Calculated properties

At the PBEsol level, ScRu₄Sn₆ (I4̄2m) shows a conventional cell volume of 448.2 Å³ and a number of atoms in the cell of 22. According to WC, Cd₅MgS₄Se₂ (Pmm2) has a unit-cell volume of 308.8 Å³ and a number of formula units Z of 1. According to r2SCAN, AuHgS (C2/m) has a cell volume (12 atoms) of 299.5 Å³. According to r2SCAN, gallium vanadate (Cmcm) has a unit cell volume (Z = 4) of 274.8 Å³ and a volume per atom of 11.45 Å³. At the r2SCAN+rVV10 level, KBaHgAs (F4̄3m) shows a unit cell volume (16 atoms) of 501.6 Å³. At the PBEsol level, FeCoO₂ (P4/mmm) (remark: not the ground state) shows a cell volume (Z = 1) of 37.43 Å³. According to PBE+D3(BJ), TiO2 (P-3m1) has a volume of the conventional unit cell of 34.67 Å³, a number of formula units Z of 1 and a volume per atom of 11.56 Å³. At the PBEsol level, Ni2Co3RuSi4 (C2/m) shows a volume of the conventional unit cell of 471.4 Å³ and a number of atoms in the cell of 40. According to r2SCAN, Pd4Sb (P-1) has a cell volume (10 atoms) of 161.3 Å³. According to GFN1-xTB (tight binding), NbMoS4 (P-6m2) has a volume of the unit cell of 102.2 Å³ and a number of atoms in the cell of 6. According to r2SCAN, In2Ga2NSb3 (P3m1) has a conventional cell volume (Z = 1) of 219.8 Å³. According to r2SCAN, RbZnP (P6₃/mmc) has a conventional cell volume of 156.6 Å³ and a number of atoms in the cell of 6.